Simulation summary

Calculations on AlIn3O4 in Amm2 with r²SCAN yield a cell volume V of 267.8 Å³ and a number of formula units Z of 2.
Calculations on alpha-Sn with PBE yield a unit cell volume of 298.0 Å³ and a number of atoms in the cell of 8.
With HSE06, we obtain for cubic ScCu4Al in F-43m a unit cell volume (Z = 4) of 337.0 Å³ and a volume per atom of 14.04 Å³.
Calculations on rhombohedral Mg16IrAl12 in R3m with r²SCAN yield a conventional cell volume (hexagonal axes) of 1670 Å³, a number of atoms in the cell of 87 and a volume per atom of 19.20 Å³.
Calculations on tetragonal Ba2HgPdO4 in P4/mmm with r²SCAN yield a conventional cell volume (Z = 1) of 155.4 Å³.
Calculations on ZrTaRh2 in P4/mmm with rev-vdW-DF2 yield a volume of the conventional unit cell (4 atoms) of 66.86 Å³ and a volume per atom of 16.71 Å³.
Calculations on tetragonal SrMgZnSi2 in I-4m2 with PBEsol yield a unit cell volume (Z = 2) of 201.8 Å³ and a volume per atom of 20.18 Å³.
With r²SCAN, we obtain for orthorhombic TiNb2Mo3 in Cmmm a conventional cell volume of 196.5 Å³, a number of formula units Z of 2 and a volume per atom of 16.37 Å³.
With PET-MAD-S 1.6 (machine-learned potential), we obtain for trigonal PbSi3C2Ge2 in P3m1 a volume of the unit cell (Z = 1) of 130.3 Å³ and a volume per atom of 16.29 Å³.
Calculations on ZnAl2O4 spinel with r2SCAN+rVV10 yield a cell volume V of 524.2 Å³ and a number of atoms in the cell of 56.
With r²SCAN, we obtain for hexagonal YbHgSn in P-62m a volume of the conventional unit cell (Z = 3) of 232.5 Å³.
Calculations on hexagonal Hf3Si3N8 in P-6 with PET-MAD-S 1.6 (machine-learned potential) yield a unit cell volume of 187.6 Å³ and a number of formula units Z of 1.
With MACE-MPA-0 (machine-learned potential), we obtain for tetragonal SrTe3 in P-421m a cell volume (8 atoms) of 276.7 Å³.
With r2SCAN+rVV10, we obtain for SmSbSe in P4/nmm a unit-cell volume of 155.9 Å³ and a number of atoms in the cell of 6.
With PET-OMat-S (machine-learned potential), we obtain for orthorhombic V3Pt5 in Amm2 a cell volume (16 atoms) of 233.9 Å³.
With r2SCAN+rVV10, we obtain for monoclinic CoGaTaS5 in P21/m a unit cell volume (Z = 4) of 608.3 Å³ and a volume per atom of 19.01 Å³.
With r²SCAN, we obtain for YAg6Al4 in P-6m2 a cell volume of 199.5 Å³, a number of formula units Z of 1 and a volume per atom of 18.14 Å³.
Calculations on VF2 in Pa-3 with r2SCAN+U+rVV10 yield a unit cell volume of 134.5 Å³ and a number of atoms in the cell of 12.
With PET-MAD-S 1.6 (machine-learned potential), we obtain for monoclinic HfNbN2 in C2/m a unit cell volume (Z = 2) of 89.96 Å³.
With PBEsol, we obtain for tetragonal Zr4CN2 in I-4m2 a unit cell volume (Z = 2) of 194.1 Å³ and a volume per atom of 13.87 Å³.
With PBE, we obtain for La3Ti4O12 in Pm a unit-cell volume (Z = 1) of 240.0 Å³.
With PBE, we obtain for orthorhombic SnGe in Imm2 a cell volume V of 477.9 Å³, a number of formula units Z of 8 and a volume per atom of 29.87 Å³.
With MACE-MPA-0 (machine-learned potential), we obtain for tetragonal Fe2Pt5Zn in I4/mmm a unit-cell volume (16 atoms) of 234.3 Å³.
With r²SCAN, we obtain for orthorhombic Ba8Sn3Sb4O24 in Cmmm a unit-cell volume of 1125 Å³ and a number of atoms in the cell of 78.